Calculated properties

Within PBEsol, pseudocubic In₂CdSe₄ is found to have a volume of the unit cell of 198.0 Å³, a number of atoms in the cell of 7 and a volume per atom of 28.28 Å³.
Within GFN1-xTB (tight binding), zinc-blende SiGe (F-43m) is found to have a unit-cell volume of 185.2 Å³ and a number of atoms in the cell of 8.